With DFT-r2SCAN, we obtain for Zn2SiGeP4 (space group Pc) ((2+2) SL) a mean distance from Ge to its 4 nearest neighbours of 2.394 Å and a mean distance from Si to its 4 nearest neighbours of 2.309 Å.